{"compound": "Na2Te2O7", "space_group": "No. 74", "method": "r²SCAN + spin-orbit coupling", "valence-band spin splitting [meV]": 0.00, "spin-splitting parameter α of the valence band [eV Å]": 0.00, "spin splitting of the conduction band [meV]": 0.00, "spin-splitting coefficient α for conduction electrons [eV Å]": 0.00}
{"compound": "stannic sulfide", "space_group": "No. 227", "method": "r²SCAN + spin-orbit coupling", "valence-band spin splitting [meV]": 0.00, "spin-splitting parameter α of the valence band [eV Å]": 0.00, "ΔSO (conduction band) [eV]": 0.007, "spin splitting of the conduction band [meV]": 0.00, "spin-splitting coefficient α for conduction electrons [eV Å]": 0.00}
{"compound": "Li4NiPtO6", "space_group": "C2", "method": "r²SCAN + spin-orbit coupling", "valence-band spin splitting [meV]": 120, "spin-splitting parameter α of the valence band [eV Å]": 0.35, "spin splitting of the conduction band [meV]": 29, "spin-splitting coefficient α for conduction electrons [eV Å]": 0.14}
{"compound": "C24H26Cd2N4O10", "space_group": "No. 2", "method": "r²SCAN + spin-orbit coupling", "valence-band spin splitting [meV]": 0.00, "spin-splitting parameter α of the valence band [eV Å]": 0.00, "spin splitting of the conduction band [meV]": 0.00, "spin-splitting coefficient α for conduction electrons [eV Å]": 0.00}
{"compound": "Cs5BrF4", "space_group": "C2/m", "method": "r²SCAN + spin-orbit coupling", "valence-band spin splitting [meV]": 0.00, "spin-splitting parameter α of the valence band [eV Å]": 0.00, "spin splitting of the conduction band [meV]": 0.00, "spin-splitting coefficient α for conduction electrons [eV Å]": 0.00}
{"compound": "Bi2CaF8", "space_group": "No. 12", "method": "r²SCAN + spin-orbit coupling", "valence-band spin splitting [meV]": 0.00, "spin-splitting parameter α of the valence band [eV Å]": 0.00, "spin splitting of the conduction band [meV]": 0.00, "spin-splitting coefficient α for conduction electrons [eV Å]": 0.00}
{"compound": "NaTl2InCl6", "space_group": "I4/m", "method": "r²SCAN + spin-orbit coupling", "valence-band spin splitting [meV]": 0.00, "spin-splitting parameter α of the valence band [eV Å]": 0.00, "spin splitting of the conduction band [meV]": 0.00, "spin-splitting coefficient α for conduction electrons [eV Å]": 0.00}
{"compound": "Hg2AgLiBr6", "space_group": "No. 148", "method": "r²SCAN + spin-orbit coupling", "valence-band spin splitting [meV]": 0.00, "spin-splitting parameter α of the valence band [eV Å]": 0.00, "spin splitting of the conduction band [meV]": 0.00, "spin-splitting coefficient α for conduction electrons [eV Å]": 0.00}
{"compound": "SrScBS4", "space_group": "P21/m", "method": "r²SCAN + spin-orbit coupling", "valence-band spin splitting [meV]": 0.00, "spin-splitting parameter α of the valence band [eV Å]": 0.00, "spin splitting of the conduction band [meV]": 0.00, "spin-splitting coefficient α for conduction electrons [eV Å]": 0.00}
{"compound": "CaGa2Cl8", "space_group": "C2/m", "method": "r²SCAN + spin-orbit coupling", "valence-band spin splitting [meV]": 0.00, "spin-splitting parameter α of the valence band [eV Å]": 0.00, "spin splitting of the conduction band [meV]": 0.00, "spin-splitting coefficient α for conduction electrons [eV Å]": 0.00}
{"compound": "ScAgCaTe3", "space_group": "No. 12", "method": "r²SCAN + spin-orbit coupling", "valence-band spin splitting [meV]": 0.00, "spin-splitting parameter α of the valence band [eV Å]": 0.00, "spin splitting of the conduction band [meV]": 0.00, "spin-splitting coefficient α for conduction electrons [eV Å]": 0.00}
{"compound": "C3H10HgI3N", "space_group": "No. 14", "method": "r²SCAN + spin-orbit coupling", "valence-band spin splitting [meV]": 0.00, "spin-splitting parameter α of the valence band [eV Å]": 0.00, "spin splitting of the conduction band [meV]": 0.00, "spin-splitting coefficient α for conduction electrons [eV Å]": 0.00}
{"compound": "C7H2Ag2O6", "space_group": "C2/c", "method": "r²SCAN + spin-orbit coupling", "valence-band spin splitting [meV]": 0.00, "spin-splitting parameter α of the valence band [eV Å]": 0.00, "spin splitting of the conduction band [meV]": 0.00, "spin-splitting coefficient α for conduction electrons [eV Å]": 0.00}
{"compound": "Na7O2BrCl2", "space_group": "No. 139", "method": "r²SCAN + spin-orbit coupling", "valence-band spin splitting [meV]": 0.00, "spin-splitting parameter α of the valence band [eV Å]": 0.00, "spin splitting of the conduction band [meV]": 0.00, "spin-splitting coefficient α for conduction electrons [eV Å]": 0.00}
{"compound": "GaBaH5", "space_group": "No. 4", "method": "r²SCAN + spin-orbit coupling", "valence-band spin splitting [meV]": 0.00, "spin-splitting parameter α of the valence band [eV Å]": 0.08, "spin splitting of the conduction band [meV]": 0.00}
{"compound": "BeCdTe2", "space_group": "No. 8", "method": "r²SCAN + spin-orbit coupling", "valence-band spin splitting [meV]": 9, "spin-splitting parameter α of the valence band [eV Å]": 0.42, "spin splitting of the conduction band [meV]": 0.00, "spin-splitting coefficient α for conduction electrons [eV Å]": 0.08}
{"compound": "calcium orthosilicate", "space_group": "No. 15", "method": "r²SCAN + spin-orbit coupling", "valence-band spin splitting [meV]": 0.00, "spin-splitting parameter α of the valence band [eV Å]": 0.00, "spin splitting of the conduction band [meV]": 0.00, "spin-splitting coefficient α for conduction electrons [eV Å]": 0.00}
{"compound": "TlCdBr2Cl", "space_group": "P4/mmm", "method": "r²SCAN + spin-orbit coupling", "valence-band spin splitting [meV]": 0.00, "spin-splitting parameter α of the valence band [eV Å]": 0.00, "spin splitting of the conduction band [meV]": 0.00, "spin-splitting coefficient α for conduction electrons [eV Å]": 0.00}
{"compound": "Sn3CaCs4Br12", "space_group": "No. 229", "method": "r²SCAN + spin-orbit coupling", "valence-band spin splitting [meV]": 0.00, "spin-splitting parameter α of the valence band [eV Å]": 0.00, "ΔSO (conduction band) [eV]": 0.39, "spin splitting of the conduction band [meV]": 0.00, "spin-splitting coefficient α for conduction electrons [eV Å]": 0.00}
{"compound": "descloizite (lead zinc vanadate hydroxide)", "method": "r²SCAN + spin-orbit coupling", "valence-band spin splitting [meV]": 0.00, "spin-splitting parameter α of the valence band [eV Å]": 0.00, "spin splitting of the conduction band [meV]": 0.00, "spin-splitting coefficient α for conduction electrons [eV Å]": 0.00}
{"compound": "Hf2SrBa2O7", "space_group": "No. 139", "method": "r²SCAN + spin-orbit coupling", "valence-band spin splitting [meV]": 0.00, "spin-splitting parameter α of the valence band [eV Å]": 0.00, "spin splitting of the conduction band [meV]": 0.00, "spin-splitting coefficient α for conduction electrons [eV Å]": 0.00}
{"compound": "BGSe", "space_group": "No. 31", "method": "r²SCAN + spin-orbit coupling", "valence-band spin splitting [meV]": 0.00, "spin-splitting parameter α of the valence band [eV Å]": 0.05, "spin splitting of the conduction band [meV]": 6, "spin-splitting coefficient α for conduction electrons [eV Å]": 0.09}
{"compound": "C10H10Cl2Cr2N2O6", "space_group": "P21/c", "method": "r²SCAN + spin-orbit coupling", "valence-band spin splitting [meV]": 0.00, "spin-splitting parameter α of the valence band [eV Å]": 0.00, "spin splitting of the conduction band [meV]": 0.00, "spin-splitting coefficient α for conduction electrons [eV Å]": 0.00}
{"compound": "Zr(PO4)F", "space_group": "C2/c", "method": "r²SCAN + spin-orbit coupling", "valence-band spin splitting [meV]": 0.00, "spin-splitting parameter α of the valence band [eV Å]": 0.00, "spin splitting of the conduction band [meV]": 0.00, "spin-splitting coefficient α for conduction electrons [eV Å]": 0.00}